Calculations on CsLiN2H4 (P6222) with DFT (r2SCAN) (remark: signs depend on the cell's orientation) yield an ionic contribution to the electro-optic coefficient r41 of 0.94 pm/V.

Calculations on Ba2Fe2P2N (C2/m) with DFT (r2SCAN) yield a formation energy per atom of -0.91 eV atom⁻¹.

With r²SCAN+rVV10, we obtain for bulk Janus 3R-molybdenum sulfide selenide a dν/dP of the highest-wavenumber mode of 2.2 cm-1/GPa, a −∂ln ν/∂ln V for the topmost phonon mode of 0.20, a min. Grüneisen γ (modes ≥ 50 cm-1) of 0.2 and a bulk modulus of 39 GPa.

With BLYP, we obtain for TiTlAg3S4 (P-43m) a CBM effective mass of 1.32 m_e.